Computed values

- Zn(OH)2 (space group P212121): r2SCAN+rVV10 shear modulus 16 GPa, Young's modulus 45 GPa
- monoclinic Al3 Ga4 Mo2 (space group #12): r2SCAN shear modulus 65.4 GPa, Young's modulus 170 GPa, Poisson ratio 0.30, density 6.82 g/cm³, hydrostatic bulk modulus 142 GPa, universal anisotropy index 0.49
- orthorhombic Cu2 Ir1 Ni5 (space group #71): r2SCAN shear modulus 93.8 GPa, Young's modulus 246 GPa, Poisson ratio 0.31, density 11.3 g/cm³, hydrostatic bulk modulus 216 GPa, universal anisotropy index 1.1
- triclinic Ca4 Hf1 N4 (space group #2): r2SCAN shear modulus 45 GPa, Young's modulus 115 GPa
- BaZnAsO (space group P-3m1): r2SCAN shear modulus 28.2 GPa, Young's modulus 73.8 GPa, Poisson ratio 0.31, density 5.59 g/cm³, hydrostatic bulk modulus 64.6 GPa, universal anisotropy index 0.39
- monoclinic Ir1 Rh1 (space group #12): r2SCAN shear modulus 203 GPa, Young's modulus 505 GPa, Poisson ratio 0.25, density 17.6 g/cm³, hydrostatic bulk modulus 330 GPa, universal anisotropy index 0.23
- hexagonal Al2 Pt3 Sr1 (space group #191): r2SCAN shear modulus 74.9 GPa, Young's modulus 191 GPa, Poisson ratio 0.27, density 11 g/cm³, hydrostatic bulk modulus 139 GPa, universal anisotropy index 0.06
- VTe4 (space group P4/mcc): r2SCAN+rVV10 shear modulus 21.5 GPa, Young's modulus 53.7 GPa, Poisson ratio 0.25, density 6.35 g/cm³, hydrostatic bulk modulus 35.6 GPa, universal anisotropy index 2.5
- tetragonal Ga1 Rh3 (space group #139): r2SCAN shear modulus 98.3 GPa, Young's modulus 260 GPa, Poisson ratio 0.32, density 11.4 g/cm³, hydrostatic bulk modulus 241 GPa, universal anisotropy index 0.65
- monoclinic Pd4 Si2 Sr3 (space group #12): r2SCAN shear modulus 19.2 GPa, Young's modulus 52.0 GPa, Poisson ratio 0.35, density 5.95 g/cm³, hydrostatic bulk modulus 58.3 GPa, universal anisotropy index 0.92
- tetragonal C1 Cu1 La1 Mn1 (space group #129): r2SCAN shear modulus 38.6 GPa, Young's modulus 102 GPa, Poisson ratio 0.32, density 7.11 g/cm³, hydrostatic bulk modulus 94.4 GPa, universal anisotropy index 1.9
- orthorhombic Cu1 P1 S1 (space group #62): r2SCAN shear modulus 44 GPa, Young's modulus 113 GPa
- SrCuAlS3 (space group P21/m): r2SCAN shear modulus 37.4 GPa, Young's modulus 94.5 GPa, Poisson ratio 0.26, density 3.91 g/cm³, hydrostatic bulk modulus 64.5 GPa, universal anisotropy index 0.58
- C5H11MnNO6 (space group Cc): r2SCAN+U+rVV10 shear modulus 9.1 GPa, Young's modulus 24.5 GPa, Poisson ratio 0.34, density 1.77 g/cm³, hydrostatic bulk modulus 24.1 GPa, universal anisotropy index 2.3
- TaPd2Pt4 (space group C2/m): r2SCAN shear modulus 83.9 GPa, Young's modulus 227 GPa, Poisson ratio 0.35, density 18.2 g/cm³, hydrostatic bulk modulus 252 GPa, universal anisotropy index 0.65
- Y2VO4(PO4) (space group I-4m2): r2SCAN shear modulus 56.6 GPa, Young's modulus 150 GPa, Poisson ratio 0.32, density 4.23 g/cm³, hydrostatic bulk modulus 138 GPa, universal anisotropy index 2.8
- monoclinic F5 Sr1 Tm1 (space group #15): r2SCAN shear modulus 39 GPa, Young's modulus 102 GPa
- Ag2SeO2 (space group R-3m): r2SCAN shear modulus 8 GPa, Young's modulus 21 GPa
- rhombohedral Mo1 Ni1 O4 (space group #148): r2SCAN+U+rVV10 shear modulus 33 GPa, Young's modulus 82 GPa
- hexagonal Ga2 Ni1 Y6 (space group #189): r2SCAN shear modulus 28.7 GPa, Young's modulus 74.0 GPa, Poisson ratio 0.29, density 5.22 g/cm³, hydrostatic bulk modulus 58.2 GPa, universal anisotropy index 0.32
- cubic Ni1 Rh2 Te4 (space group #227): r2SCAN shear modulus 36.8 GPa, Young's modulus 97.9 GPa, Poisson ratio 0.33, density 8.06 g/cm³, hydrostatic bulk modulus 96.2 GPa, universal anisotropy index 0.21
- orthorhombic Gd1 Rh1 Zn1 (space group #62): r2SCAN shear modulus 31.2 GPa, Young's modulus 85.2 GPa, Poisson ratio 0.37, density 9.51 g/cm³, hydrostatic bulk modulus 106 GPa, universal anisotropy index 0.66
- orthorhombic Au1 Ca1 O6 Pt2 (space group #65): r2SCAN shear modulus 53 GPa, Young's modulus 146 GPa
- orthorhombic Cu2 Pd1 Zr1 (space group #59): r2SCAN shear modulus 42.3 GPa, Young's modulus 116 GPa, Poisson ratio 0.37, density 9.05 g/cm³, hydrostatic bulk modulus 153 GPa, universal anisotropy index 1.5